r²SCAN+U run on V₂TiSr₃O₉ (C2, No. 5) finished: avg. on-site spring constant k of Sr = 102 N/m, avg. on-site spring constant k of Ti = 336 N/m, avg. on-site spring constant k of V = 349 N/m, avg. on-site spring constant k of O = 183 N/m
r²SCAN+U run on Ni₂MgO₄ (I4₁/a, No. 88) finished: avg. on-site spring constant k of Mg = 193 N/m, avg. on-site spring constant k of Ni = 407 N/m, avg. on-site spring constant k of O = 228 N/m
DFT-r2SCAN run on PtGeSe (Pca21) finished: avg. on-site spring constant k of Pt = 246 N/m, avg. on-site spring constant k of Ge = 197 N/m, avg. on-site spring constant k of Se = 176 N/m
DFT-r2SCAN run on Zr₅Sb₃S (P6₃/mcm, No. 193) finished: avg. on-site spring constant k of Zr = 134 N/m, avg. on-site spring constant k of Sb = 149 N/m, avg. on-site spring constant k of S = 159 N/m